compound, symmetry, method, result
Ta4Nb2Mo5W, I4/mmm, PET-OMat-S (machine-learned potential), cell volume 405.9 Å³; number of atoms in the cell 24
Ni3MgO4, Pm-3n, r²SCAN, cell volume (Z = 2) 147.0 Å³
AgPtZn₆, "P6̄m2, No. 187", MS0, cell volume 112.5 Å³; number of formula units Z 1
BaGeSnZn₂, "I4mm, No. 107", optPBE-vdW, cell volume 248.9 Å³; number of atoms in the cell 10
W2Be2SiC4, R-3m, HSE06, cell volume (hexagonal axes) 228.4 Å³; number of atoms in the cell 27
MoReS₄, "Pm, No. 6", PBE+D3(BJ), cell volume (Z = 1) 102.1 Å³
Dy₂GeI₂, "R3̄m, No. 166", HSE06+D3, "cell volume (hexagonal axes, Z = 3) 458.1 Å³"
Te (tellurium), "Pm3̄m, No. 221", PBE, cell volume 33.44 Å³; number of atoms in the cell 1
AsCaNaO₄, "Cmcm, No. 63", r²SCAN, cell volume (28 atoms) 382.8 Å³
CuPd₂, "I4/mmm, No. 139", EAM (force field), cell volume 83.50 Å³; number of formula units Z 2
C₂I₃O₂Os, "Cm, No. 8", r²SCAN+D3, cell volume 928.6 Å³; number of atoms in the cell 32
LiTaPt2, Cm, r²SCAN, cell volume (Z = 6) 364.6 Å³
Fe, R-3m, r²SCAN, "cell volume (hexagonal axes, 9 atoms) 88.99 Å³"
InO₇Si₂Y, "C2, No. 5", SevenNet-l3i5 (machine-learned potential), cell volume (22 atoms) 283.0 Å³
C₂TiV, "I4₁/amd, No. 141", r²SCAN, cell volume 151.5 Å³; number of atoms in the cell 16
Ga₄GeSb₂Te, "I4̄2m, No. 121", r²SCAN+rVV10, cell volume (16 atoms) 437.9 Å³